rhombohedral Zn₂STe (R3m, no. 160) by GGA-PBEsol -> compression modulus 61 GPa
trigonal PbMnTeO₆ (P312, no. 149) by r2SCAN+rVV10 -> largest site-resolved magnetic moment 2.49 Bohr magnetons, μ_0M_s 0.00 T, energetic preference for ferromagnetism over the lowest-lying alternative ordering -7 meV per magnetic atom
cubic Na₂Zn₃Te₄ (P-43m, no. 215) by SevenNet-0 (machine-learned potential) -> cell volume per atom 30.8 A^3/atom
Sr2AsI (R-3m) by r2SCAN+rVV10 -> theoretical band gap 1.72 eV
tetragonal Cu₂MnFeS₄ (I-42m, no. 121) by r²SCAN -> cell volume per atom 18.6 A^3/atom
monoclinic Sb₄SeTe₅ (P2/m, no. 10), sheet, layer count 2 by r2SCAN+D3(BJ) (remark: doubtful) -> cleaving energy 0.31 J/m2
matlockite-type BaFI (P4/nmm) by rev-vdW-DF2 (remark: doubtful) -> direction-averaged hole mass mh (harmonic mean) 0.942 m0
cubic Mg₅Pd₄As₃ (P-43m, no. 215) by r²SCAN -> width of the transparency window above the lowest plasmon 0.00 eV, energy width of the hyperbolic regime 0.00 eV, chroma 37, L* 81, red–green coordinate a* -4, b* 36
TaMo3 (P4/mmm) by r²SCAN -> cell volume per atom 16.2 A^3/atom
rhombohedral Li₂ZrMoO₆ (R3, no. 146) by HSE06 -> cell volume per atom 10.7 A^3/atom
I-type YbIr₂Si₂ by r²SCAN -> ρ_calc 12.47 g/cm3, E_coh 6.23 eV atom⁻¹, electronic density of states at the Fermi level N(EF) 0.615 per eV per atom
cubic Sr₂MnTiO₆ (Fm-3m, no. 225), double counting: following, kelvin: 600 by PBEsol+DMFT at 600 K, paramagnetic -> DMFT band gap in the paramagnetic phase 2.5 eV, DMFT long-time local moment along one axis in the paramagnetic state, maximum over sites 2.9 Bohr magnetons, largest single-axis instantaneous local moment from dynamical mean-field theory 3.13 Bohr magnetons